Computed values

- Ca₂HoTaO₆ [P2₁/c, monoclinic]: DFT (r2SCAN) (remark: 4f moments left out) net magnetic moment 0.00 μB/formula unit
- PbTi₂O₆ [P3̄1m, trigonal]: DFT (r2SCAN) net moment per formula unit 0.00 μB
- MgWO₄ [C2/m, monoclinic]: DFT (r2SCAN) net magnetic moment per f.u. 0.00 Bohr magnetons
- Ba₆Se₅ [C2/m, monoclinic]: r2SCAN+rVV10 magnetic moment 0.84 μB/formula unit